Calculated properties

Q: What does r²SCAN give for MoCa2SrO6 (#14)?
A: The electron DOS mass mde is 1.4 m₀, the 300 K effective density of conduction-band states NC is 4.2e+19 cm⁻³, the energy offset of the second conduction band from the first is 0.13 eV, the effective hole mass is 5.2 m₀, the DOS effective mass m*_DOS (holes) is 6.4 m₀ and the effective density of states in the valence band at 300 K is 4.1e+20 cm⁻³.

Q: What does r²SCAN give for URa2O3N (#71)?
A: The electron DOS mass mde is 1.4 m₀, the 300 K effective density of conduction-band states NC is 4.3e+19 cm⁻³, the energy distance to the next-lowest conduction band with the same spin orientation is 0.06 eV, the DOS effective mass m*_DOS (holes) is 32 m₀, the effective density of states in the valence band at 300 K is 4.5e+21 cm⁻³ and the energy offset ΔE to the next same-spin valence band is 0.78 eV.